compound & functional & remark & result \\
\hline
LiZn(100) (Fd$\bar{3}$m) on a MgMoN$_{2}$(10$\bar{1}$2) (P6$_{3}$/mmc) substrate & r2SCAN+rVV10 & this method failed a lab check: work of separation & work of separation per unit area 2.19 J m-2 \\
MoS$_{2}$(0001) (P6$_{3}$/mmc) on a GaAs(111)A (F$\bar{4}$3m) substrate, fit 3 & r2SCAN+rVV10 & - & work of separation per unit area 0.368 J m-2; shortest nearest-neighbor distance across the interface 3.28 Å; interfacial dipole energy 0.168 eV \\
HoAs(100) (Fm$\bar{3}$m) on a Ta$_{5}$B$_{6}$(111) (Cmmm) substrate & r2SCAN+rVV10 & - & work of separation per unit area 2.21 J m-2; shortest nearest-neighbor distance across the interface 2.46 Å; work function difference (HoAs minus Ta$_{5}$B$_{6}$) -0.396 eV \\
B$_{13}$C$_{2}$(01$\bar{1}$2) (R$\bar{3}$m) on a CaTiO$_{3}$(010) (Pnma) substrate & r2SCAN+rVV10 & this method failed a lab check: work of separation & work of separation per unit area 3.52 J m-2 \\